Computed values

Compound & Space group & Theory & E_form [eV/atom] \\
\hline
ScIn2N3 & P3m1, no. 156 & r²SCAN & -0.69 \\
Ba4SbI4Cl & Immm, no. 71 & HSE06 & -1.99 \\
C10H10N2NiS8 & P21/c, no. 14 & r2SCAN+rVV10 & -0.02 \\
Ca2Ga2Se5 & P-3m1, no. 164 & r2SCAN+D3(BJ) & -1.36 \\